Calculated properties

InScSe2O8 [P-3m1, #164] by MACE-MPA-0 (machine-learned potential) => formation energy from the elements -1.44 eV per atom